{"compound": "rhombohedral Ir5Ag3S9", "space_group": "R-3, rhombohedral", "method": "HSE06", "magnetization M [μB/atom]": 0.00}
{"compound": "monoclinic CrW2V2", "space_group": "C2/m, monoclinic", "method": "r2SCAN", "magnetization M [μB/atom]": 0.00}
{"compound": "orthorhombic CuFe2La6", "space_group": "Immm, orthorhombic", "method": "r2SCAN", "magnetization M [μB/atom]": 0.03}
{"compound": "ErFeC2", "space_group": "Amm2", "method": "HSE03", "magnetization M [μB/atom]": 1.32}
{"compound": "antiperovskite Mg3AsN", "space_group": "Pm-3m", "method": "r2SCAN", "magnetization M [μB/atom]": 0.00}
{"compound": "triclinic Ga4Sc4O11", "space_group": "P1, triclinic", "method": "r2SCAN+rVV10", "magnetization M [μB/atom]": 0.00}
{"compound": "tetragonal Al3Fe4Ta", "space_group": "P4/mmm, tetragonal", "method": "r2SCAN", "magnetization M [μB/atom]": 0.00}
{"compound": "BaBiOsO6", "space_group": "P312", "method": "r2SCAN", "magnetization M [μB/atom]": 0.11}
{"compound": "anti-NiAs-type CrH", "method": "optB86b-vdW", "magnetization M [μB/atom]": 0.00}
{"compound": "tetragonal AlPt12Cr3", "space_group": "P4/mmm, tetragonal", "method": "r2SCAN", "magnetization M [μB/atom]": 0.55}
{"compound": "monoclinic AlYSe3", "space_group": "Pm, monoclinic", "method": "r2SCAN+rVV10", "magnetization M [μB/atom]": 0.00}
{"compound": "CaCoOS", "space_group": "P63mc", "method": "r2SCAN", "magnetization M [μB/atom]": 0.00}
{"compound": "Sr3WO6", "space_group": "P21/c", "method": "r2SCAN", "magnetization M [μB/atom]": 0.00}
{"compound": "Fe6GeO8", "space_group": "Fm-3m", "system": "at 6 GPa", "method": "N12", "magnetization M [μB/atom]": 0.80}
{"compound": "LiGdMo2O8", "space_group": "P2/c", "method": "r2SCAN+U", "remark": "the magnetic order is undecided", "magnetization M [μB/atom]": 0.00}
{"compound": "tetragonal Mg4LaCa3", "space_group": "P4/mmm, tetragonal", "method": "r2SCAN", "magnetization M [μB/atom]": 0.06}
{"compound": "orthorhombic RbYSe2O6", "space_group": "Pnma, orthorhombic", "method": "r2SCAN", "magnetization M [μB/atom]": 0.00}
{"compound": "inverse spinel TiFe2O4", "space_group": "Imma, orthorhombic", "method": "LAK", "magnetization M [μB/atom]": 0.07, "expt.": "TiFe2O4 (spinel, Fd-3m): saturation moment per atom = 0.0514 μB"}
{"compound": "orthorhombic CuNa4O3", "space_group": "Immm, orthorhombic", "method": "HSE06", "magnetization M [μB/atom]": 0.00}
{"compound": "triclinic Fe8O9", "space_group": "P-1, triclinic", "method": "r2SCAN+U", "magnetization M [μB/atom]": 0.00}
{"compound": "rhombohedral AsP", "space_group": "R3m, rhombohedral", "method": "r2SCAN+D4", "magnetization M [μB/atom]": 0.00}
{"compound": "SrZnPF", "space_group": "P4/nmm", "method": "r2SCAN+rVV10", "magnetization M [μB/atom]": 0.00}
{"compound": "Ti4CuO2", "space_group": "C2/m", "method": "r2SCAN", "magnetization M [μB/atom]": 0.00}
{"compound": "rhombohedral TlNa6F12", "space_group": "R-3, rhombohedral", "method": "r2SCAN", "magnetization M [μB/atom]": 0.16}